1. NiPtCo3Fe5 [P4mm]: WC DOS near EF (about ±0.2 eV) 0.856 states/eV per atom, degree of spin polarisation around EF -58.74 %, maximum spin magnetic moment on a single atom 2.708 μ_B
2. Ho5PbTe5 [C2/m]: r²SCANh ΔEf -1.54 eV atom⁻¹
3. NiAl2O4 [Cm]: r²SCAN+U distance to the convex hull 28 meV atom⁻¹, ρ_calc 4.49 g/cm³; vs observed: NiAl2O4 (spinel, Fd-3m): density = 4.51 g/cm³ (X-ray density)
4. Ga6AuY [P4/mmm]: r²SCAN number of 4p electrons per gallium atom in filled states 2.2, DOS-weighted average of E − EF over occupied Ga 4p states -4.10 eV